Task: estimate the r²SCAN result for Ba12Pd6Ag (Im-3, cubic).
Answer: DOS(EF) 0.48 per eV per atom